With r²SCAN, we obtain for Zn₃SeS₂ in Imm2 a magnetic moment of 0.00 μB/formula unit.
Calculations on LaCo₂Sb₂ in Fmmm with GGA-PBEsol (remark: another spin order may be lower) yield a magnetic moment of 1.64 μB/formula unit.